First-principles data

At the LDA level, Ag2TeCl6 in R-3 (R3 order with 67% unlike pairs) (remark: doubtful: it includes the strain energy of another functional's geometry) shows an energy relative to the R-3 order with 67% unlike pairs of 0.148 meV/atom.